Calculated properties

Within HSE06 with independent particles, BaMnAsF [P4/nmm] is found to have an electronic contribution to the relative permittivity from HSE06 bands at the independent-particle level of 6.22 and an α_HSE06(248 nm) of 73.11 per μm.